1. As2CuLa2O2Pd [P-4m2]: r²SCAN interband ε2 (0.5 eV) 15, interband ε2 (0.75 eV) 11, interband ε2 (1 eV) 1.7, interband ε2 (1.25 eV) 0.89, interband ε2 (1.5 eV) 0.88, interband ε2 (2 eV) 1.2
2. InIr2Mg4Si [P-6m2]: r²SCAN permittivity at 633 nm (ε1) -2.3, permittivity at 633 nm (ε2) 16
3. Au3Ga2Rb [Pnma]: r²SCAN unscreened plasma energy of free electrons 2.98 eV, least unscreened plasma energy over polarisations 2.03 eV, lowest plasmon 9.00 eV, plasmonic quality −ε1/ε2 at 633 nm 0.16, sunlight absorbed by an opaque piece 40 %, daylight through a 10 nm film 27 %
4. Pt2S6SeTeTi2 [P1]: r2SCAN+D3(BJ)-ATM (remark: doubtful) mean electron effective mass 0.44 electron masses
5. Na2Li2MoO4 [P-1]: r2SCAN+U energy above hull 16 meV/atom, density 3.55 g/cm³
6. Ag2AlGaS4 [I-4], (102) facet, outermost layer S, subsurface Ag2GaAlS2, from the bulk band edges: HSE06 surface ionization energy 6.73 eV
7. F6HgPdTl2 [Fm-3m]: HSE06 calculated band gap 2.18 eV
8. BeCd3Se4 [P-43m], Er replacing Cd (ErCd), optimal growth conditions for forming the defect: r2SCAN+rVV10 with HSE06 band edges formation energy with Fermi level at valence band top (charge +1) -0.35 eV, formation energy with Fermi level at valence band top (charge 0) 1.75 eV, formation energy with Fermi level at valence band top (charge -1) 4.46 eV
9. Ag3Ba [R-3m]: r²SCAN field gradient Vzz (Ba) -6.34 ×10²¹ V/m², field gradient's asymmetry (Ba) 0.00, quadrupole coupling size (Ba) 36.2 MHz, highest NQR line (Ba) 18.1 MHz
10. CoNi3Si4Y2 [P-4m2], ε_biax = +1.5% in the (100) plane, all other strains zero: r²SCAN net magnetic moment 0.09 μB per atom
11. pyrite-type rhodium ditelluride, compare: structure: RPBE against the same structure relaxed again energy in RPBE above the lower structure in its try's report 36 meV per atom
12. Pb2WO5 [C2/m]: r2SCAN+SOC valence spin splitting 0.00 meV, valence spin splitting coefficient α 0.00 eV Å, conduction spin splitting 0.00 meV, conduction spin splitting coefficient α 0.00 eV Å
13. CrF7Mg [Imma]: r2SCAN+U mean voltage with Li down to 1.5 V 3.61 V, capacity for Li down to 1.5 V 640 mAh/g, change of volume with Li down to 1.5 V 1 %
14. BaCo2S3 [Cmcm]: r²SCAN (remark: has imaginary modes) most imaginary phonon frequency -25 cm-1
15. Ga3Hf4Pt [Pmm2]: r²SCAN absorption of a small sphere in water (400 to 700 nm) 18 μm²/μm³, absorption of a small sphere in water (700 to 1350 nm) 5.4 μm²/μm³
16. Cs6ZnCl8 [R-3]: r2SCAN+rVV10 energy above hull 86 meV/atom, cohesive energy 3.24 eV/atom, density 3.65 g/cm³